Calculated properties

r2SCANh predicts that α-BIBO has a magnetic moment per formula unit of 0.00 μB.